First-principles data

Y2Co2Al (space group Immm) by r2SCAN => distance between nearest cobalt atoms 2.39 Å, distance between the nearest cobalt and aluminum atoms 2.53 Å, distance between the nearest yttrium and cobalt atoms 2.99 Å
NaInSn2I6 (space group R3) by r²SCAN+rVV10 => distance between the nearest tin and iodine atoms 3.08 Å, distance between the nearest sodium and iodine atoms 3.18 Å, distance between the nearest indium and iodine atoms 3.38 Å